Calculations on Rb3Sb2Br9 (P-3m1) with HSE06 yield a calculated smallest direct band-gap energy Eg,dir of 2.33 eV, a calculated E_gap with SO coupling of 2.20 eV and a calculated SOC-corrected minimum direct gap of 2.22 eV. In the lab, Rb3Sb2Br9 (P-3m1) shows an optical gap of 2.48 eV.

Calculations on MoNi₄Pd₂Zn (P-4m2, tetragonal) with PET-OMat-S (machine-learned potential) yield an excess enthalpy over a mechanical mixture of P4/mmm MoPd₆Zn and P4/mmm MoNi₆Zn of 38.34 meV per atom.

With r2SCAN with HSE06 band edges, we obtain for aluminum substituting for silicon (Al_Si) in CaZrSi₂O₇ (C2, monoclinic) a ZPL energy for electron capture by the 0 charge state of 5.36 eV, a lattice reorganization energy λ (e⁻ capture, initial q = 0) of 1.19 eV, an average phonon energy ⟨ħω⟩ for electron trapping at a defect of charge 0 of 65 meV, a lower bound to the Huang-Rhys S factor for electron capture at a centre in charge state 0 of 18.3, a classical CC-diagram barrier to nonradiative electron trapping by a defect of charge 0 of 3.65 eV and a peak emission energy Eem for electron capture at charge 0 (if radiative) of 4.17 eV.

With r2SCAN, we obtain for Y₂Ni₃ZnSn₄ (P-4m2, tetragonal) a R at λ = 450 nm of 45 %, a R at λ = 550 nm of 46 %, a R at λ = 633 nm of 48 % and a R at λ = 650 nm of 48 %.

Calculations on InRhPuO6 (P-31c) with r2SCAN shifted to the HSE06 gap yield an index of refraction at 589 nm for light polarized perpendicular to the c-axis of 3.32 and a refractive index nc at 589 nm of 2.53.

With r2SCAN+rVV10 with HSE06 band edges, we obtain for HoAs(100)/Cu₂CdSiSe₄(010) (remark: this method failed a lab check: a barrier's change between two metals on one substrate; 4f levels left out) an electron barrier height of 0.31 eV and a hole barrier height of 1.26 eV.

With r2SCAN with HSE06 band edges, we obtain for scandium substituting for titanium (Sc_Ti) in rutile (TiO₂) (at the defect's most favorable μ limit) (remark: further charges may be stable) a defect formation energy ΔHD,q (q = +1, EF = EV) of 2.02 eV and a defect formation energy ΔHD,q (q = -1, EF = EV) of 2.09 eV.

Calculations on Ba₂ReO₃N (Cmcm, orthorhombic) with r2SCAN yield a plasma frequency ωp of 2.78 eV, a Fermi-surface rms average of vF of 3.87 ×10⁵ m/s, a ρ0λ product of 30.8 ×10⁻¹⁶ Ω m², a smallest principal plasma frequency of 0.76 eV, a ħω_p (max) of 4.21 eV and a ρλ along the most favorable axis of 15.8 ×10⁻¹⁶ Ω m².

Calculations on a cadmium interstitial (Cdᵢ) in CsRb₂CdH₅ (I4/mcm, tetragonal) with r2SCAN with HSE06 band edges (remark: further charges may be stable) yield a zero-phonon line (ZPL) for hole capture at q = -2 of 3.19 eV, a lattice reorganization energy λ (h⁺ capture, initial q = -2) of 1.06 eV, a luminescence band maximum for radiative capture of a hole by the defect with charge -2 of 2.12 eV and a photoluminescence linewidth at 300 K for recombination of a valence-band hole with the defect in charge state -2 of 0.64 eV.

With r2SCAN + spin-orbit coupling, we obtain for electrons in the conduction band of X2-Y₂SiO₅ a thermopower S with 1e+18 carriers/cm³ at 600 K of -520 uV/K, a thermopower S with 1e+19 carriers/cm³ at 600 K of -324 uV/K and a thermopower S with 1e+20 carriers/cm³ at 600 K of -144 uV/K.

Calculations on Co₄Sn₆Te₃S₃ (R-3, rhombohedral) with r2SCAN yield a compression modulus of 82 GPa.

Calculations on Zr₄GeC₂Bi (P-6m2, hexagonal) with r2SCAN yield an interband part of Im ε(ω) at a photon energy of 3 eV of 12 and an interband part of Im ε(ω) at a photon energy of 5 eV of 9.7.

With r2SCAN+rVV10, we obtain for Cd₃SnCl₈ (R-3m, rhombohedral) an exfoliation energy of 11.7 meV/Å², an E_exf of 52 meV per atom and a monolayer ionization potential of 6.74 eV.

Calculations on a 2D form of SnZnSSe (P3m1, trigonal) (2L) with r2SCAN+rVV10 yield a cleavage energy Ecl of 0.33 J/m².

Calculations on La4Pt3Cu (Pm) with r2SCAN yield a G-modulus of 19.5 GPa, a Young modulus of 54.0 GPa, a transverse contraction ratio of 0.38, a theoretical density of 9.90 g/cm^3, a bulk modulus B of 77.6 GPa and a universal anisotropic index of 0.31.

With v2-sregTM, we obtain for the neutral oxygen interstitial (Oᵢ) in TaNb₅As₂P₄ (Cm, monoclinic) (36 atoms per supercell) a N(E) within ~0.4 eV of EF of 0.260 states/eV per atom.

Calculations on Mn₂₃B₂C₄ (Imm2, orthorhombic) with r2SCAN yield a n(Mn 3d) per atom summed over filled states of 5.7, a band center ε_3d − EF of occupied Mn states of -2.84 eV, a n(B 2p) per atom summed over filled states of 2.9, a band center ε_2p − EF of occupied B states of -4.09 eV, a n(C 2p) per atom summed over filled states of 3.6 and a band center ε_2p − EF of occupied C states of -5.15 eV.

With r2SCAN, we obtain for KEr(SeO4)2 (P-3) an EFG tensor eigenvalue Vzz for Se of -7.23 ×10²¹ V/m² and an EFG asymmetry (Se) of 0.00.

Calculations on Ba₆Au₂In (Immm, orthorhombic) with r2SCAN yield a total magnetic moment per atom of 0.03 μ_B/atom.

With r2SCAN, we obtain for Ho₂ReB₆ (Pbam, orthorhombic) an EFG tensor eigenvalue Vzz for Re of 10.6 ×10²¹ V/m², an EFG asymmetry (Re) of 0.27, a Re quadrupolar coupling constant CQ (absolute value) of 497 MHz and a max. NQR freq. (Re) of 147 MHz.

With r2SCAN, we obtain for MnZr₄Se₈ (C2/m, monoclinic) a n(Mn 3d) per atom summed over filled states of 5.4, a band center ε_3d − EF of occupied Mn states of -3.60 eV, a n(Zr 4d) per atom summed over filled states of 2.8, a n(Se 4p) per atom summed over filled states of 4.6 and a band center ε_4p − EF of occupied Se states of -3.67 eV.

Calculations on the hydrogen interstitial (Hᵢ) in monoclinic double perovskite Sr₂InNbO₆ (at the defect's most favorable μ limit) with r2SCAN with HSE06 band edges (remark: further charges may be stable) yield a defect formation energy ΔHD,q (q = +1, EF = EV) of -1.85 eV and a defect formation energy ΔHD,q (q = -1, EF = EV) of 6.55 eV.

Calculations on F-43m BN(110) on P212121 Ag2SiO3(011) with r2SCAN+rVV10 yield an ideal work of separation (W_sep) of 1.28 J/m², a shortest interfacial contact distance of 1.53 Å and an interfacial dipole energy of 1.98 eV.

Calculations on the (10-10) surface of La3RhAg2In3 (P-62m) (19.5 Å film) with r2SCAN yield an average nearest-neighbour interatomic distance of 2.888 Å, a distance between the top and bottom atomic planes of the slab of 18.08 Å and a min. internuclear distance of 2.571 Å.